DFT results

DFT-r2SCAN predicts that rock salt InP has a heat of formation of -0.1 eV/atom. In the lab, InP (F-43m) shows a formation enthalpy of -88.7 kJ/mol (298 K). DFT-r2SCAN gives Laves phase U2Fe3Ge (space group P63/mmc) a heat of formation of -0.1 eV/atom. vdW-DF3-opt2 predicts that cubic TiSrO$_{3}$ (space group Pm$\bar{3}$m) has a heat of formation of -3.4 eV/atom. In the lab, it shows a formation enthalpy of -400.9 kcal/mol, or -3.477 eV/atom (298 K). r2SCAN+rVV10 gives CsSrAsSe4 (space group P21/m) a heat of formation of -1.1 eV/atom. DFT-r2SCAN predicts that Sc5Fe2Cu (space group I4/mcm) has a heat of formation of 0.0 eV/atom. DFT-r2SCAN gives ZnPtMg$_{2}$Ba (space group I4mm) a heat of formation of -0.5 eV/atom. DFT-PBEsol gives Ru4EuSb12 (space group Im-3, cubic) a heat of formation of -0.3 eV/atom. DFT-r2SCAN gives Al$_{2}$ZnCu (space group R$\bar{3}$m) a heat of formation of -0.1 eV/atom. DFT-r2SCAN predicts that YSc2Ga9 (space group P4/mmm) has a heat of formation of -0.5 eV/atom. DFT-r2SCAN gives Sc2Co3Fe (space group P63/mmc) (remark: doubtful) a heat of formation of -0.3 eV/atom. DFT-HSE06 predicts that InTi$_{2}$N (space group R3m) (remark: doubtful: it includes the strain energy of another functional's geometry) has a heat of formation of -1.1 eV/atom. optPBE-vdW predicts that GeO$_{2}$ (space group I4$_{1}$/amd) has a heat of formation of -1.7 eV/atom. Experimentally, GeO2 (quartz type, P3121) has a formation enthalpy of -131.7 kcal/mol. r2SCAN+rVV10 gives C$_{15}$H$_{30}$O$_{4}$ (space group P1) a heat of formation of -0.3 eV/atom. DFT-r2SCAN gives Co$_{7}$Sc$_{2}$ (space group C2/m) a heat of formation of -0.1 eV/atom. DFT-r2SCAN predicts that Cu$_{4}$Nd$_{3}$Si$_{4}$ (space group Immm) has a heat of formation of -0.7 eV/atom. DFT-PBEsol gives CuAuLi$_{2}$Te$_{2}$ (space group P$\bar{6}$m2) a heat of formation of -0.4 eV/atom. PET-OMat-S (machine-learned potential) predicts that In$_{2}$Al$_{3}$As$_{3}$Bi$_{2}$ (space group R3m) has a heat of formation of -0.1 eV/atom. revTPSS gives parawollastonite-type CdSiO$_{3}$ a heat of formation of -2.1 eV/atom. When it is measured, the formation enthalpy is -1189 kJ/mol (monoclinic, 298 K). DFT-PBEsol predicts that HfGaTe (space group P4/nmm) has a heat of formation of -0.6 eV/atom. DFT-r2SCAN predicts that Ag6ClF7 (space group R3) has a heat of formation of -1.1 eV/atom. PET-OMat-S (machine-learned potential) predicts that Li$_{2}$K$_{2}$SSe (space group P4mm) has a heat of formation of -1.2 eV/atom. DFT-r2SCAN gives Ir$_{9}$Si$_{5}$ (space group P$\bar{3}$m1) a heat of formation of -0.6 eV/atom. PET-OMat-S (machine-learned potential) gives SnCd$_{5}$S$_{4}$Te$_{2}$ (space group P3m1) a heat of formation of -0.5 eV/atom. DFT-r2SCAN predicts that SrO2 (space group P21/m) (no spin) has a heat of formation of -2.1 eV/atom. Measurements on SrO2 (I4/mmm) find a formation enthalpy of -153.6 kcal/mol (298 K). SevenNet-l3i5 (machine-learned potential) gives Ga$_{6}$ZnMg$_{5}$ (space group Immm) a heat of formation of -0.1 eV/atom. r2SCAN+rVV10 gives PtBr (space group R$\bar{3}$m) a heat of formation of -0.2 eV/atom. DFT-r2SCAN predicts that V2IrSi (space group Immm) has a heat of formation of -0.6 eV/atom. DFT-r2SCAN predicts that RhCd$_{6}$O$_{8}$ (space group Fm$\bar{3}$m) has a heat of formation of -1.2 eV/atom. r2SCAN+rVV10 predicts that Rb2CaSn2S4 (space group C2/m) has a heat of formation of -1.3 eV/atom. DFT-r2SCAN gives SnInTa$_{4}$C$_{2}$ (space group P$\bar{6}$m2) a heat of formation of -0.4 eV/atom. N12 gives GaRu$_{4}$ (space group I4/m) (remark: doubtful: it includes the strain energy of another functional's geometry) a heat of formation of 0.0 eV/atom. DFT-HSE06 predicts that La$_{4}$N$_{2}$Se$_{3}$ (space group C2/c) has a heat of formation of -2.0 eV/atom.